Simulation summary

formula	symmetry	theory	unit cell volume (hexagonal axes) [Å³]	number of formula units Z	volume per atom [Å³]
CsNa2As	R-3m, #166	MACE-MPA-0 (machine-learned potential)	425.9	3	35.49